Computed values

| crystal | symmetry | theory | remark | result |
|---|---|---|---|---|
| DyPtSb | F-43m | PBEsol+SOC | other calculations of this phase find no net moment | magnetic moment per formula unit 4.78 μB |
| rhombohedral CsHg | R-3m | r2SCAN+rVV10 | - | net magnetic moment 0.00 μB/formula unit |
| orthorhombic HgS | Pnma | r2SCAN+rVV10 | - | total spin moment 0.00 μB per formula unit |
| BiCu3Co4O12 | Im-3 | r2SCAN+U | - | total magnetic moment 0.00 μB per formula unit |
| tetragonal CoNi2Rh | I4/mmm | DFT (r2SCAN) | - | magnetic moment 4.57 μB/formula unit |
| tetragonal CoRuSe2 | P-4m2 | r2SCAN+rVV10 | - | magnetic moment 0.00 μB per formula unit |
| hexagonal Ti2MoGeC2 | P6_3/mmc | DFT (r2SCAN) | - | total magnetic moment 0.00 μB per formula unit |
| InS | Cm | DFT-PBEsol | - | total spin moment 0.00 μB/formula unit |
| monoclinic CsAlTeS | Cc | HSEsol | - | total magnetic moment 0.00 μB/formula unit |
| monoclinic RhSiSe3Cl | P2_1/m | r2SCAN+rVV10 | - | magnetic moment per formula unit 0.00 μB |
| tetragonal LaCuSbO | P4/nmm | DFT (r2SCAN) | - | total spin moment 0.00 μB per formula unit |
| orthorhombic (SF3)(BF4) | Pnma | rev-vdW-DF2 | - | total spin moment 0.00 μB per formula unit |